NiPtSi₂ (P4mm) by DFT-PBE -> volume of the conventional unit cell 53.36 Å³, number of atoms in the cell 4
CaRa₂F₆ (P3̄) by DFT-r2SCAN -> volume of the conventional unit cell (9 atoms) 157.0 Å³, volume per atom 17.45 Å³
AlInPSb (P3m1) by PET-OMat-S (machine-learned potential) -> volume of the conventional unit cell 111.8 Å³, number of atoms in the cell 4
ZnHf₄C₂S (P6̄m2) by DFT-PBEsol -> volume of the conventional unit cell 122.0 Å³, number of atoms in the cell 8
MgSnCTe (R3m) by DFT-PBE -> volume of the conventional unit cell (hexagonal axes) 280.9 Å³, number of formula units Z 3
PuCd₂Ag₃O₆ (C2/m) by DFT-r2SCAN -> volume of the conventional unit cell 380.4 Å³, number of formula units Z 2
AgCs (Pm3̄m) by SCAN -> volume of the conventional unit cell (Z = 1) 85.67 Å³
Al₅Rh₂ (P6₃/mmc) by DFT-PBEsol -> volume of the conventional unit cell 420.8 Å³, number of formula units Z 4, volume per atom 15.03 Å³